crystal & space group & theory & remark & result \\
\hline
CdSnGeAsP & P1 & r2SCAN+SOC & The undoped crystal's own electrons and holes change the coefficient by 10 μV/K or more up to 10²⁰ per cm³ at 300 K, up to 10²⁰ at 600 K and up to 10²⁰ at 900 K, and the second set's often at heavier doping and lower temperature too. Those values, of which some even have their sign reversed, hang on the overlap, and on giving electrons and holes the same relaxation time. r2SCAN can close a real gap. HSE06 gives these bands a gap of 0.04 eV & undoped Seebeck coefficient (third, 300 K) -30 μV/K; undoped Seebeck coefficient (third, 600 K) -47 μV/K; undoped Seebeck coefficient (third, 900 K) -44 μV/K \\
BaMg2Bi2 & P-3m1 & HSE06+SOC & - & undoped Seebeck coefficient (600 K) -51 μV/K; undoped Seebeck coefficient (900 K) -41 μV/K \\
Hg$_{2}$GeSiAs$_{4}$ & I$\bar{4}$ & r2SCAN+SOC & The undoped crystal's own electrons and holes change the coefficient by 10 μV/K or more up to 10¹⁹ per cm³ at 300 K, up to 10¹⁹ at 600 K and up to 10²⁰ at 900 K, and the second set's often at heavier doping and lower temperature too. Those values, of which some even have their sign reversed, hang on the gap, and on giving electrons and holes the same relaxation time. r2SCAN usually makes a gap too narrow & undoped Seebeck coefficient (300 K) -52 μV/K; undoped Seebeck coefficient (600 K) -41 μV/K; undoped Seebeck coefficient (900 K) -47 μV/K \\
defect chalcopyrite ZnIn$_{2}$Te$_{4}$ & - & HSE06+SOC & - & undoped Seebeck coefficient (900 K) -311 μV/K \\
Bi$_{2}$Te$_{3}$ & P$\bar{3}$m1 & HSE06+SOC & - & undoped Seebeck coefficient (300 K) -77 μV/K; undoped Seebeck coefficient (600 K) -52 μV/K; undoped Seebeck coefficient (900 K) -38 μV/K \\
GeNb$_{3}$S$_{6}$ & P6$_{3}$/mcm & HSE06+SOC & - & undoped Seebeck coefficient (a, 300 K) 10 μV/K; undoped Seebeck coefficient (a, 600 K) 20 μV/K; undoped Seebeck coefficient (a, 900 K) 30 μV/K; undoped Seebeck coefficient (c, 300 K) 18 μV/K; undoped Seebeck coefficient (c, 600 K) 43 μV/K; undoped Seebeck coefficient (c, 900 K) 76 μV/K \\
Ga$_{2}$AlAsTe$_{3}$ & Cm & r2SCAN+SOC & The undoped crystal's own electrons and holes change the coefficient by 10 μV/K or more up to 10¹⁹ per cm³ at 600 K and up to 10¹⁹ at 900 K, and the second set's often at heavier doping and lower temperature too. Those values, of which some even have their sign reversed, hang on the gap, and on giving electrons and holes the same relaxation time. r2SCAN usually makes a gap too narrow. HSE06 gives these bands a gap of 0.75 eV & undoped Seebeck coefficient (best conducting, 300 K) 241 μV/K; undoped Seebeck coefficient (best conducting, 600 K) 113 μV/K; undoped Seebeck coefficient (best conducting, 900 K) 69 μV/K; undoped Seebeck coefficient (second, 300 K) -579 μV/K; undoped Seebeck coefficient (second, 600 K) -398 μV/K; undoped Seebeck coefficient (second, 900 K) -334 μV/K \\
Ba3Al2P4 & C2/c & HSE06+SOC & - & undoped Seebeck coefficient (900 K) 34 μV/K \\
Tl$_{2}$GeS$_{3}$ & P$\bar{1}$ & r2SCAN+SOC & - & undoped Seebeck coefficient (best conducting, 900 K) 224 μV/K; undoped Seebeck coefficient (second, 900 K) -128 μV/K; undoped Seebeck coefficient (third, 900 K) -655 μV/K \\
Li$_{3}$YBi$_{2}$ & P$\bar{3}$m1 & r2SCAN+SOC & The undoped crystal's own electrons and holes change the coefficient by 10 μV/K or more up to 10²⁰ per cm³ at 300 K, up to 10²⁰ at 600 K and up to 10²⁰ at 900 K, and the second set's often at heavier doping and lower temperature too. Those values, of which some even have their sign reversed, hang on the overlap, and on giving electrons and holes the same relaxation time. r2SCAN can close a real gap. HSE06 gives these bands no gap & undoped Seebeck coefficient (a, 300 K) -29 μV/K; undoped Seebeck coefficient (a, 600 K) -45 μV/K; undoped Seebeck coefficient (a, 900 K) -49 μV/K; undoped Seebeck coefficient (c, 300 K) 2 μV/K; undoped Seebeck coefficient (c, 600 K) 15 μV/K; undoped Seebeck coefficient (c, 900 K) 30 μV/K \\
GeAs2Se4 & R-3m & HSE06+SOC & - & undoped Seebeck coefficient (a, 600 K) -213 μV/K; undoped Seebeck coefficient (a, 900 K) -140 μV/K; undoped Seebeck coefficient (c, 600 K) 487 μV/K; undoped Seebeck coefficient (c, 900 K) 278 μV/K \\
AlB2-type ZrB2 & P6/mmm & HSE06+SOC & - & undoped Seebeck coefficient (300 K) -10 μV/K; undoped Seebeck coefficient (600 K) -20 μV/K; undoped Seebeck coefficient (900 K) -29 μV/K \\
BaNbO3 & P63/mmc & r2SCAN+SOC & The undoped crystal's own electrons and holes change the coefficient by 10 μV/K or more up to 10¹⁹ per cm³ at 300 K, up to 10²⁰ at 600 K and up to 10²⁰ at 900 K, and the second set's often at heavier doping and lower temperature too. Those values hang on the gap, and on giving electrons and holes the same relaxation time. r2SCAN usually makes a gap too narrow. HSE06 gives these bands a gap of 0.84 eV & undoped Seebeck coefficient (300 K) 79 μV/K; undoped Seebeck coefficient (600 K) 54 μV/K \\
BaSe2 & C2/c & HSE06+SOC & - & undoped Seebeck coefficient (900 K) -767 μV/K \\
Hg$_{4}$Te$_{3}$Se & Pmn2$_{1}$ & r2SCAN+SOC & The undoped crystal's own electrons and holes change the coefficient by 10 μV/K or more up to 10¹⁹ per cm³ at 300 K, up to 10²⁰ at 600 K and up to 10²⁰ at 900 K, and the second set's often at heavier doping and lower temperature too. Those values, of which some even have their sign reversed, hang on the gap, and on giving electrons and holes the same relaxation time. r2SCAN usually makes a gap too narrow. HSE06 gives these bands no gap & undoped Seebeck coefficient (a, 300 K) -66 μV/K; undoped Seebeck coefficient (a, 600 K) -62 μV/K; undoped Seebeck coefficient (a, 900 K) -59 μV/K; undoped Seebeck coefficient (b, 300 K) -73 μV/K; undoped Seebeck coefficient (b, 600 K) -67 μV/K; undoped Seebeck coefficient (b, 900 K) -62 μV/K \\
Nb$_{2}$PdS$_{5}$ & C2/m & r2SCAN+SOC & The undoped crystal's own electrons and holes change the coefficient by 10 μV/K or more up to 10²¹ per cm³ at 300 K, up to 10²¹ at 600 K and up to 10²¹ at 900 K, and the second set's often at heavier doping and lower temperature too. Those values, of which some even have their sign reversed, hang on the overlap, and on giving electrons and holes the same relaxation time. r2SCAN can close a real gap. HSE06 gives these bands no gap & undoped Seebeck coefficient (best conducting, 300 K) -13 μV/K; undoped Seebeck coefficient (best conducting, 600 K) -38 μV/K; undoped Seebeck coefficient (best conducting, 900 K) -49 μV/K; undoped Seebeck coefficient (second, 300 K) 32 μV/K; undoped Seebeck coefficient (second, 600 K) 17 μV/K; undoped Seebeck coefficient (second, 900 K) 1 μV/K \\